Calculated properties

SmTe6Tl9 [I4/m] by r2SCAN+rVV10 → number of electrons in occupied 5p states per Te atom 4.4, DOS-weighted average of E − E_VBM over occupied Te 5p states -1.96 eV
La2MgO6Ti [C2/m] by r2SCAN → number of electrons in occupied 2p states per O atom 4.9, DOS-weighted average of E − E_VBM over occupied O 2p states -1.85 eV
AgAu3In4Sr2 [P-4m2] by r2SCAN → number of electrons in occupied 5p states per In atom 2.5, occupied In 5p band center relative to the Fermi level -2.64 eV
Br12CuNi5 [C2/m] by r2SCAN+U+rVV10 → number of electrons in occupied 3d states per Cu atom 9.5, DOS-weighted average of E − E_VBM over occupied Cu 3d states -3.59 eV, number of electrons in occupied 3d states per Ni atom 8.3, DOS-weighted average of E − E_VBM over occupied Ni 3d states -3.59 eV, number of electrons in occupied 4p states per Br atom 5.5, DOS-weighted average of E − E_VBM over occupied Br 4p states -2.32 eV